Computed values

According to DFT-r2SCAN, In₂Nb₄N₃ in #166 has a unit-cell volume (hexagonal axes) of 378.8 Å³, a number of atoms in the cell of 27 and a volume per atom of 14.03 Å³.